According to r2SCAN meta-GGA, Al₂Zn₃Ag₂ [C2/m, no. 12] has a 4d-projected local density of states at the Fermi level per eV per silver atom of 0.061, a 3d-projected local density of states at the Fermi level per eV per zinc atom of 0.007 and a 3p-projected local density of states at the Fermi level per eV per aluminum atom of 0.26.